Simulation summary

Within DFT-r2SCAN, Ca3MoN4 in Pmn2_1, #31 (T/K = 600) is found to have a median free path (heat carriers) of 21 nm, a median speed (heat carriers) of 3.7 km/s and a median lifetime (heat carriers) of 6.1 ps. Cu3PS4 (copper thiophosphate) in Pmn2_1, #31 (T/K = 300) was studied in DFT-r2SCAN, where its median free path (heat carriers) equals 130 nm, its median speed (heat carriers) equals 2.7 km/s and its median lifetime (heat carriers) equals 37 ps. Within r²SCAN+rVV10, GeSeS in Pmm2 (at 600 K) is found to have a median free path (heat carriers) of 16 nm, a median speed (heat carriers) of 3.6 km/s and a median lifetime (heat carriers) of 4.8 ps. Within DFT-r2SCAN, Y3AgO6 in P-1, #2 (T/K = 300) is found to have a median free path (heat carriers) of 91 nm, a median speed (heat carriers) of 3.4 km/s and a median lifetime (heat carriers) of 23 ps. Within r²SCAN+rVV10, Ag2As2Se5 in C2/m (at 300 K) is found to have a median free path (heat carriers) of 7.0 nm, a median speed (heat carriers) of 1.4 km/s and a median lifetime (heat carriers) of 5.5 ps. BiMnInO6 in P-31c, #163 (T/K = 600) was studied in r²SCAN+U, where its median free path (heat carriers) equals 31 nm, its median speed (heat carriers) equals 2.8 km/s and its median lifetime (heat carriers) equals 9.8 ps. HgZn3O4 in Pmn2_1, #31 (T/K = 300) was studied in DFT-r2SCAN, where its median free path (heat carriers) equals 14 nm, its median speed (heat carriers) equals 1.8 km/s and its median lifetime (heat carriers) equals 9.6 ps. Tl2Nb6VCl18 in R-3, #148 (T/K = 300) was studied in r²SCAN+U, where its median free path (heat carriers) equals 1.6 nm, its median speed (heat carriers) equals 0.88 km/s and its median lifetime (heat carriers) equals 2.4 ps. SrGa2Se4 (strontium selenogallate) in Cccm, #66 (T/K = 300) was studied in r²SCAN+rVV10, where its median free path (heat carriers) equals 27 nm, its median speed (heat carriers) equals 1.9 km/s and its median lifetime (heat carriers) equals 14 ps. NdNbO4 in C2/c (at 300 K) was studied in DFT-r2SCAN, where its median free path (heat carriers) equals 12 nm, its median speed (heat carriers) equals 2.9 km/s and its median lifetime (heat carriers) equals 3.9 ps. La(CN2)F in P2_1/m, #11 (T/K = 600) was studied in DFT-r2SCAN, where its median free path (heat carriers) equals 8.1 nm, its median speed (heat carriers) equals 2.8 km/s and its median lifetime (heat carriers) equals 2.6 ps. Sr2ZrSnO6 in P21/c (at 300 K) was studied in DFT-r2SCAN, where its median free path (heat carriers) equals 33 nm, its median speed (heat carriers) equals 3.3 km/s and its median lifetime (heat carriers) equals 9.0 ps.